CsAgHfBr<sub>6</sub> (P-31c) by r2SCAN+rVV10 -> principal EFG component V<sub>zz</sub> at the Hf site -1.71 ×10²¹ V/m², η<sub>Q</sub>(Hf) 0.00, absolute value of the nuclear quadrupole coupling constant of hafnium 139 MHz, highest-frequency Hf NQR line 29.8 MHz, principal EFG component V<sub>zz</sub> at the Br site 13.7 ×10²¹ V/m², η<sub>Q</sub>(Br) 0.66
Li<sub>3</sub>Cr<sub>2</sub>HfS<sub>6</sub> (C2/m) by DFT (r2SCAN) -> principal EFG component V<sub>zz</sub> at the Cr site 3.11 ×10²¹ V/m², η<sub>Q</sub>(Cr) 0.07, absolute value of the nuclear quadrupole coupling constant of chromium 11.3 MHz, highest-frequency Cr NQR line 5.65 MHz, principal EFG component V<sub>zz</sub> at the Hf site -5.83 ×10²¹ V/m², η<sub>Q</sub>(Hf) 0.05
CaYNi<sub>2</sub>In<sub>4</sub> (Amm2) by DFT (r2SCAN) -> principal EFG component V<sub>zz</sub> at the Ca site -1.83 ×10²¹ V/m², η<sub>Q</sub>(Ca) 0.98, absolute value of the nuclear quadrupole coupling constant of calcium 1.81 MHz, highest-frequency Ca NQR line 0.347 MHz, principal EFG component V<sub>zz</sub> at the Y site 6.34 ×10²¹ V/m², η<sub>Q</sub>(Y) 0.89
C12H13NO3 (P21) by r2SCAN+rVV10 -> principal EFG component V<sub>zz</sub> at the N site -7.87 ×10²¹ V/m², η<sub>Q</sub>(N) 0.12, absolute value of the nuclear quadrupole coupling constant of nitrogen 3.89 MHz, highest-frequency N NQR line 3.03 MHz
CaSiN2 (Cmce) by DFT (r2SCAN) -> principal EFG component V<sub>zz</sub> at the Ca site -5.68 ×10²¹ V/m², η<sub>Q</sub>(Ca) 0.53, absolute value of the nuclear quadrupole coupling constant of calcium 5.60 MHz, highest-frequency Ca NQR line 1.16 MHz, principal EFG component V<sub>zz</sub> at the Si site 1.87 ×10²¹ V/m², η<sub>Q</sub>(Si) 0.50
Mg4ZrPd5 (P4/mmm) by DFT (r2SCAN) -> principal EFG component V<sub>zz</sub> at the Zr site -4.04 ×10²¹ V/m², η<sub>Q</sub>(Zr) 0.00, absolute value of the nuclear quadrupole coupling constant of zirconium 17.2 MHz, highest-frequency Zr NQR line 5.16 MHz
Bi<sub>2</sub>ZnFeO<sub>6</sub> (R3) by r2SCAN+U -> principal EFG component V<sub>zz</sub> at the Zn site 2.54 ×10²¹ V/m², η<sub>Q</sub>(Zn) 0.09, absolute value of the nuclear quadrupole coupling constant of zinc 7.49 MHz, highest-frequency Zn NQR line 2.24 MHz, principal EFG component V<sub>zz</sub> at the Fe site 3.22 ×10²¹ V/m², η<sub>Q</sub>(Fe) 0.18
Zr2Cu5Zn12 (R-3m) by DFT (r2SCAN) -> principal EFG component V<sub>zz</sub> at the Zr site -0.90 ×10²¹ V/m², η<sub>Q</sub>(Zr) 0.00, absolute value of the nuclear quadrupole coupling constant of zirconium 3.85 MHz, highest-frequency Zr NQR line 1.15 MHz